Crystal  Space group  System  Method  Remark  Result
rutile SnO2  P42/mnm  +3% equibiaxial strain in (001)  rigid-ion Morse (force field)  -  energy relative to the unstrained structure 25.83 meV per atom; average in-plane normal stress (+ tensile, − compressive) 10.96 GPa
KBiHf2O6  Amm2  +2.4% equibiaxial strain in (001), other strain components zero  PBE  doubtful  energy relative to the unstrained structure 16.86 meV per atom
Li2O  Fm-3m  -1.2% equibiaxial strain in (111)  PET-OMat-S (machine-learned potential)  -  energy relative to the unstrained structure 1.380 meV per atom; average in-plane normal stress (+ tensile, − compressive) -2.277 GPa
K2PdBr4  P4/mmm  +2% uniaxial strain along [001]  WC  -  energy relative to the unstrained structure 0.635 meV per atom; stress along the uniaxial loading direction (positive for tension) 0.322 GPa
ordered Sc0.5Al0.5N  R-3m  -2.4% equibiaxial strain in (0001), other strain components zero  PBEsol  -  energy relative to the unstrained structure 22.50 meV per atom; average in-plane normal stress (+ tensile, − compressive) -16.14 GPa
ordered Sn0.25Si0.75  Fmm2  -0.5% equibiaxial strain in (001)  LDA  -  energy relative to the unstrained structure 0.469 meV per atom; average in-plane normal stress (+ tensile, − compressive) -0.617 GPa
Ge2Si  I41/amd  +3% equibiaxial strain in (001)  LAK  -  energy relative to the unstrained structure 18.54 meV per atom; average in-plane normal stress (+ tensile, − compressive) 4.153 GPa
TiVO4  Pmmm  -1.5% biaxial strain in the (001) plane  CHGNet 0.3.0 (machine-learned potential)  -  energy relative to the unstrained structure 6.152 meV per atom; average in-plane normal stress (+ tensile, − compressive) -6.513 GPa
α-BeSO4  -  +2.4% equibiaxial strain in (001)  PET-MAD-S 1.6 (machine-learned potential)  -  energy relative to the unstrained structure 2.035 meV per atom; average in-plane normal stress (+ tensile, − compressive) 1.141 GPa
rock-salt SrSe  Fm-3m  -1.5% equibiaxial strain in (001)  WC  -  energy relative to the unstrained structure 5.158 meV per atom; average in-plane normal stress (+ tensile, − compressive) -1.965 GPa
wurtzite InN  P63mc  +1.5% biaxial strain in the (0001) plane  PBE  -  energy relative to the unstrained structure 4.867 meV per atom; average in-plane normal stress (+ tensile, − compressive) 3.436 GPa
ordered Ta0.5Nb0.5As0.25P0.75  Pmm2  +2.4% uniaxial deformation along [100]  PBEsol  -  energy relative to the unstrained structure 6.818 meV per atom; stress along the uniaxial loading direction (positive for tension) 5.822 GPa
cubic BAs  -  +2.25% equibiaxial strain in (001), other strain components zero  PBEsol  -  energy relative to the unstrained structure 14.11 meV per atom; average in-plane normal stress (+ tensile, − compressive) 7.124 GPa
AgCu7O4  C2/m  +3% equibiaxial strain in (001)  PBE  -  energy relative to the unstrained structure 2.050 meV per atom; average in-plane normal stress (+ tensile, − compressive) 0.738 GPa
AlAs  -  +1.6% uniaxial deformation along [001]  r²SCAN+D3(BJ)  -  energy relative to the unstrained structure 1.429 meV per atom; stress along the uniaxial loading direction (positive for tension) 1.346 GPa
wurtzite CdS  P63mc  -2% uniaxial strain along [11-20]  Stillinger-Weber (force field)  -  energy relative to the unstrained structure 3.355 meV per atom; stress along the uniaxial loading direction (positive for tension) -2.178 GPa
Ruddlesden-Popper Sr2TiO4  I4/mmm  -3% biaxial strain in the (001) plane  PET-MAD-S 1.6 (machine-learned potential)  -  energy relative to the unstrained structure 23.49 meV per atom; average in-plane normal stress (+ tensile, − compressive) -9.872 GPa
hcp Re  P63/mmc  +1.5% equibiaxial strain in (10-10)  PET-MAD-S 1.6 (machine-learned potential)  -  energy relative to the unstrained structure 9.990 meV per atom; average in-plane normal stress (+ tensile, − compressive) 7.343 GPa
CaF2-type PtGa2  -  -2% equibiaxial strain in (110)  PBEsol  doubtful  energy relative to the unstrained structure 6.956 meV per atom
AlBP2  P-4m2  -2.25% equibiaxial strain in (110), other strain components zero  PET-OMat-S (machine-learned potential)  -  energy relative to the unstrained structure 14.29 meV per atom; average in-plane normal stress (+ tensile, − compressive) -6.601 GPa
diamond (C)  -  +1.6% equibiaxial strain in (001)  PBE  -  energy relative to the unstrained structure 10.15 meV per atom; average in-plane normal stress (+ tensile, − compressive) 17.30 GPa
ordered Sn0.2Si0.8C  P3m1  +1% uniaxial deformation along [0001]  MACE-MPA-0 (machine-learned potential)  -  energy relative to the unstrained structure 1.502 meV per atom; stress along the uniaxial loading direction (positive for tension) 4.091 GPa
cristobalite-type BPO4  I-4  +0.5% equibiaxial strain in (001)  PET-OMat-S (machine-learned potential)  -  energy relative to the unstrained structure 0.154 meV per atom; average in-plane normal stress (+ tensile, − compressive) 0.452 GPa
Ruddlesden-Popper La2CoO4  I4/mmm  -2% equibiaxial strain in (110)  MACE-MPA-0 (machine-learned potential)  -  energy relative to the unstrained structure 7.723 meV per atom; average in-plane normal stress (+ tensile, − compressive) -4.630 GPa
ordered In0.75Ga0.25N  P3m1  +1.5% equibiaxial strain in (0001), other strain components zero  GFN1-xTB (tight binding)  -  energy relative to the unstrained structure 3.973 meV per atom; average in-plane normal stress (+ tensile, − compressive) 2.542 GPa
Cu3Au-type Pt3Sn  -  +2% equibiaxial strain in (001), other strain components zero  PET-MAD-S 1.6 (machine-learned potential)  -  energy relative to the unstrained structure 13.81 meV per atom; average in-plane normal stress (+ tensile, − compressive) 6.492 GPa
tetragonal PbTiO3  P4mm  -2.4% biaxial strain in the (001) plane, other dimensions held  LDA  -  energy relative to the unstrained structure 19.73 meV per atom; average in-plane normal stress (+ tensile, − compressive) -11.14 GPa
ZrGeO4  Pmn21  +3% equibiaxial strain in (100), other strain components zero  rigid-ion Morse (force field)  -  energy relative to the unstrained structure 35.87 meV per atom; average in-plane normal stress (+ tensile, − compressive) 15.93 GPa
ordered Ge0.25Si0.75  Fmm2  -1% uniaxial deformation along [100]  Tersoff (force field)  -  energy relative to the unstrained structure 1.158 meV per atom; stress along the uniaxial loading direction (positive for tension) -1.688 GPa
ordered WS0.5Se1.5  C2/m  +3% equibiaxial strain in (100)  PBE+D3(BJ)  -  energy relative to the unstrained structure 24.67 meV per atom; average in-plane normal stress (+ tensile, − compressive) 6.695 GPa
Li6O2ClBr  P4/mmm  +2% biaxial strain in the (001) plane  MACE-MPA-0 (machine-learned potential)  -  energy relative to the unstrained structure 3.206 meV per atom; average in-plane normal stress (+ tensile, − compressive) 1.987 GPa
ordered Zr0.5Ti1.5VN3  Pmm2  -0.8% equibiaxial strain in (001)  PET-MAD-S 1.6 (machine-learned potential)  -  energy relative to the unstrained structure 1.895 meV per atom; average in-plane normal stress (+ tensile, − compressive) -3.951 GPa